Calculated properties

formula & space group & system & method & result \\
\hline
Ca$_{2}$TeSe$_{2}$ & I4/mmm & with the lattice vectors of Ba$_{2}$TeSe$_{2}$ & HSE06 & average nearest-neighbor distance 2.897 Å; average nearest-neighbor distance at the 5-coordinate Ca site 3.178 Å \\
GeAsP & P2$_{1}$ & - & r²SCAN+rVV10 & frequency of the highest phonon mode 376 1/cm; highest zone-center longitudinal optical phonon frequency 376 1/cm; phonon band centre 214 1/cm; Debye temperature from the mean phonon frequency 411 K; widest phononic band gap 26 1/cm; E$_{ZPE}$ 39.9 meV/atom \\